Calculated properties

Compound & Space group & Theory & Fully spin-polarised energy range at the top of the valence band [eV] & Width of the fully spin-polarized energy window above the CBM [eV] \\
\hline
FrAmW$_2$O$_8$ & P-1 & r2SCAN+U & 1.71 & 1.83 \\
Gd$_3$Y$_{13}$O$_{24}$ & C2 & r2SCAN & 0.05 & 0.01 \\
Cs$_4$FeSe$_4$ & P4$_2$/nmc & r2SCAN+rVV10 & 0.17 & 1.20 \\
CuNi2Ti3(PO4)6 & P1 & r2SCAN+U & 0.39 & 0.01 \\
K3Ce2PuSe6 & C2/m & r2SCAN+rVV10 & 1.61 & 0.79 \\
KCdPaCl6 & P-31c & r2SCAN+rVV10 & 3.64 & 0.60 \\
EuMg$_3$SiN$_4$ & I4$_1$/a & r2SCAN & 2.61 & 0.24 \\
FrEuCl$_3$ & P4/mbm & r2SCAN+rVV10 & 4.67 & 0.11 \\
BaNpMoO$_6$ & C2 & r2SCAN+U & 1.76 & 0.37 \\
Ag$_2$VF$_6$ & P2$_1$/c & r2SCAN+U & 0.34 & 0.77 \\
TaNb(PO4)3 & R3c & r2SCAN & 3.78 & 0.24 \\
AgPuF₆ & #163 & r2SCAN+U & 0.14 & 0.47 \\